Calculated properties

Hf₂Ir₆Sc₃Zr (Cmmm, orthorhombic)
functional: BEEF-vdW
formation energy per atom: -0.97 eV/atom

CN₂NbZr₂ (I4mm, tetragonal)
functional: DFT-r2SCAN
formation energy per atom: -1.42 eV/atom

InOTa (Cm, monoclinic)
functional: DFT-r2SCAN
formation energy per atom: -1.42 eV/atom

O₃Rb₃Ru (Cmcm, orthorhombic)
functional: DFT-r2SCAN
formation energy per atom: -1.32 eV/atom

Nb₂PdSe₄ (C2/m, monoclinic)
functional: DFT-PBEsol
formation energy per atom: -0.76 eV/atom

N₄Ti₄V (I4/m, tetragonal)
functional: TM
remark: doubtful: it includes the strain energy of another functional's geometry
formation energy per atom: -1.63 eV/atom

PaSc (P4/mmm, tetragonal)
functional: r²SCAN+rVV10
formation energy per atom: 0.17 eV/atom

OsSe2 (Pa-3)
functional: optB86b-vdW
formation energy per atom: -0.19 eV/atom
expt.: formation enthalpy -28.7 kcal/mol (298 K)

Ag₂AlGaS₄ (I4̄, tetragonal)
functional: SevenNet-l3i5+D3(BJ) (machine-learned potential)
formation energy per atom: -0.70 eV/atom

AlBO₃ (Pbca, orthorhombic), NM calculation
functional: DFT-r2SCAN
formation energy per atom: -2.91 eV/atom

ordered Ba₀.₇₅Sr₀.₂₅O (Cmmm, orthorhombic)
functional: DFT-HSE06
formation energy per atom: -2.59 eV/atom

BeLuRbS₃ (Cmcm, orthorhombic)
functional: DFT-r2SCAN
formation energy per atom: -1.79 eV/atom

pyrite-type N₂Sn
functional: DFT-r2SCAN
formation energy per atom: 0.35 eV/atom

AsCu₂O₇V (Cm, monoclinic)
functional: DFT-r2SCAN
formation energy per atom: -1.50 eV/atom

AsNiZn (F4̄3m, cubic)
functional: DFT-r2SCAN
formation energy per atom: -0.26 eV/atom

FePd2Ni6 (C2/m)
functional: MACE-MPA-0 (machine-learned potential)
formation energy per atom: -0.02 eV/atom